Calculated properties

r2SCAN run on MoSe2 containing 10^19.6 Nb atoms/cm³, grown at 600 °C and anion richness 0 (0 = anion-poor, 1 = anion-rich) finished: log10 of the free hole concentration p in cm⁻³ = 19.25, acceptor depth = 0.0840 eV, log10 of the solubility limit in cm⁻³ = 20.05, dopant chemical potential relative to saturation = -0.203 eV
GGA-PBE run on TaW2Nb (Pmmm) finished: average DOS within approximately ±0.2 eV of the Fermi level = 0.713 states/eV per atom, mean magnitude of the group velocity on the Fermi surface = 6.509 10⁵ m/s
GGA-PBEsol run on TaAl2 (I4/mmm) finished: V/N = 16.4 Å3/atom
r2SCAN meta-GGA run on IrCu (P4/mmm) finished: ΔH_f = 0.27 eV per atom
r2SCAN+rVV10 run on PbAgI3 (R-3, rhombohedral) finished: magnetization M = 0.00 μB/atom
r2SCAN meta-GGA run on Y2Li3AsP2 (R-3m, rhombohedral) finished: density = 3.81 g/cm^3, energy relative to competing phases = 16 meV/atom, cohesive energy = 4.16 eV per atom
GGA-PBEsol run on rosiaite-type strontium metaantimonate finished: static relative permittivity = 9.2
PBE+D3(BJ) run on NbSSe (P3m1), sheet, 2 layers finished: energy of cleavage = 0.66 J m⁻²
GGA-PBE run on U4Ru7Si6 (Im-3m) finished: ΔH_f = -0.65 eV per atom
GGA-PBEsol run on CuCaSrH6 (P6_3mc, hexagonal) finished: ΔH_f = -0.35 eV per atom
r2SCAN meta-GGA run on Ti4Al2CN (P-3m1) finished: magnetization M = 0.00 μB/atom
r2SCAN meta-GGA run on MnNiSn (Cmcm) finished: largest atom-resolved magnetic moment = 3.89 Bohr magnetons, spontaneous magnetization = 0.00 T, spin polarization ratio at the Fermi energy (absolute value) = 0.0 %, energetic preference for ferromagnetism over the lowest-lying alternative ordering = -31 meV per magnetic atom
r2SCAN+rVV10 run on ordered Sn0.2Ge0.8Te (I4/mmm, tetragonal) finished: density = 6.35 g/cm^3, cohesive energy = 3.28 eV per atom, DOS at E_F = 0.02 per eV per atom
GGA-PBEsol run on Y2C (diyttrium carbide) (R-3m, rhombohedral), under biaxial strain of -3% in the (0001) plane finished: intrinsic resistivity at 300 K = 37.9 μΩ-cm [experiment: unstrained Y2C (R-3m): resistivity = 446 μΩ cm (293 K)]
r2SCAN+rVV10 run on Au4Ag9Li3Te8 (C2, monoclinic) finished: magnetization M = 0.00 μB/atom
rev-vdW-DF2 run on SnMgO2 (P4mm, tetragonal) finished: lattice parameter along the a axis = 3.868 angstrom, cell parameter along the c axis = 4.800 angstrom, density = 4.046 g/cm^3, average nearest-neighbor distance ⟨d_NN⟩ = 2.056 angstrom